[PET-OMat-S+D3(BJ) (machine-learned potential)] Ga2MoWO8F2 [P-4m2], -0.8% [100] uniaxial strain: lowest q = 0 optical phonon frequency ν_opt (minus sign if imaginary) = 48.54 cm⁻¹
[BEEF-vdW] 1T-tantalum diselenide: lowest q = 0 optical phonon frequency ν_opt (minus sign if imaginary) = 138.8 cm⁻¹
[DFT-r2SCAN] BaAlP2O8 [P-3m1]: lowest q = 0 optical phonon frequency ν_opt (minus sign if imaginary) = 23.76 cm⁻¹
[GFN1-xTB (tight binding)] Ge3C [R-3m]: lowest q = 0 optical phonon frequency ν_opt (minus sign if imaginary) = 42.52 cm⁻¹
[PET-OMat-S (machine-learned potential)] Cd2GaPN4 [Pmn2_1]: lowest q = 0 optical phonon frequency ν_opt (minus sign if imaginary) = 75.92 cm⁻¹
[GAM] WAlSe4 [C2/m]: lowest q = 0 optical phonon frequency ν_opt (minus sign if imaginary) = 47.17 cm⁻¹
[DFT-PBEsol] SrAuP [P6_3/mmc]: lowest q = 0 optical phonon frequency ν_opt (minus sign if imaginary) = 59.76 cm⁻¹
[DFT-PBEsol] MnFeO3 [R3]: lowest q = 0 optical phonon frequency ν_opt (minus sign if imaginary) = 159.4 cm⁻¹